| formula | space group | method | result |
|---|---|---|---|
| La4SeS3 | Pm-3m | r2SCAN+rVV10 | occupied S 3p band center relative to the Fermi level -4.60 eV |
| Sm5Ge3C | P63/mcm | DFT-r2SCAN | occupied C 2p band center relative to the Fermi level -1.49 eV |
| Ba2SnTeS5 | Cmc21 | r2SCAN+rVV10 | occupied Te 5s band center relative to the Fermi level -11.91 eV; number of 5p electrons per tellurium atom in filled states 3.5; number of 3p electrons per sulfur atom in filled states 4.9; occupied S 3p band center relative to the Fermi level -2.96 eV |
| CsCe2Te6 | Amm2 | r2SCAN+rVV10 | occupied Te 5s band center relative to the Fermi level -10.66 eV; number of 5p electrons per tellurium atom in filled states 4.3; occupied Te 5p band center relative to the Fermi level -2.16 eV |
| Ba2AuHfSe5 | Cmc21 | r2SCAN+rVV10 | occupied Se 4p band center relative to the Fermi level -2.42 eV |
| Ti2GaSb3 | P-4m2 | DFT-r2SCAN | occupied Sb 5s band center relative to the Fermi level -9.39 eV; number of 5p electrons per antimony atom in filled states 3.4; occupied Sb 5p band center relative to the Fermi level -3.09 eV |
| La2Co3NiP4 | P-4m2 | DFT-r2SCAN | occupied Ni 3d band center relative to the Fermi level -2.11 eV; number of 3p electrons per phosphorus atom in filled states 3.7; occupied P 3p band center relative to the Fermi level -4.18 eV |
| KCeCu2P2 | P-3m1 | DFT-r2SCAN | occupied Cu 3d band center relative to the Fermi level -3.27 eV; number of 3p electrons per phosphorus atom in filled states 4.2; occupied P 3p band center relative to the Fermi level -3.03 eV |
| BaCeCuS4 | P21/m | DFT-r2SCAN | occupied Cu 3d band center relative to the Fermi level -2.79 eV; number of 3p electrons per sulfur atom in filled states 4.7; occupied S 3p band center relative to the Fermi level -2.95 eV |
| Y6P2TeSe3 | C2/m | DFT-r2SCAN | occupied Te 5p band center relative to the Fermi level -4.52 eV; number of 4p electrons per selenium atom in filled states 4.7; occupied Se 4p band center relative to the Fermi level -4.88 eV |
| Pt2SbS6 | C2/m | r2SCAN+rVV10 | occupied S 3p band center relative to the Fermi level -4.25 eV |
| Ta2CSeS | P3m1 | r2SCAN+rVV10 | occupied S 3p band center relative to the Fermi level -3.76 eV |